PBEsol+DMFT predicts that Pt5Ru [Cmmm] has an electronic heat capacity coefficient γ of 27.288 mJ/(mol K²).